DFT results

Q: What does r2SCAN meta-GGA give for CaTa$_2$O(P$_4$O$_{13}$)(P$_2$O$_7$) (C2/m)?
A: The V$_{zz}$ at the Ca nucleus is 1.97 ×10²¹ V/m², the electric field gradient asymmetry η at the calcium nucleus is 0.49, the abs(C$_Q$) for Ca is 1.94 MHz and the highest Ca NQR frequency is 0.405 MHz.

Q: What does r2SCAN meta-GGA give for KPdPuS3 (Cmcm)?
A: The total magnetic moment per atom is 0.00 μB per atom.

Q: What does r2SCAN+U+rVV10 give for LiMnCl4 (P-1)?
A: The abs(C$_Q$) for Mn is 5.74 MHz and the highest Mn NQR frequency is 1.67 MHz.

Q: What does r2SCAN+rVV10 give for cubic CuBr (110)/tetragonal AlGaAs$_2$ (100) [zincblende (110)]?
A: The W$_{sep}$ is 1.07 J/m², the shortest distance across the interface is 2.29 angstrom and the interface dipole is -0.258 eV.

Task: estimate the r2SCAN meta-GGA result for Ra$_2$SrTi$_3$O$_9$ (Cmm2).
Answer: convex hull distance ΔE$_{hull}$ 17 meV atom⁻¹, cohesive energy per atom 6.28 eV per atom, theoretical density 6.94 g/cc and E$_{form}$ (SOC) -3.327 eV per atom

Q: What does r2SCAN+rVV10 shifted to the HSE06 gap give for SmTbNBr$_3$ (C2/m)?
A: The principal refractive index at 589 nm (22° from a) is 2.12, the b-axis refractive index at 589 nm is 2.16 and the index of refraction at 589 nm for light polarized 53° from the c-axis is 2.19.

Q: What does r2SCAN meta-GGA give for Ba2Ag2Au15 (R-3m)?
A: The DOS(E$_F$) (with SOC) is 0.23 per eV per atom.

Task: estimate the r2SCAN meta-GGA result for LiNbOsGe (F$\bar{4}$3m).
Answer: min. optical phonon freq. at Γ (imag. as negative) 184.0 1/cm, mean high-frequency relative permittivity 21.97, n$_∞$ (orientational average) 4.687 and refractive index difference n$_e$ − n$_o$ 0.000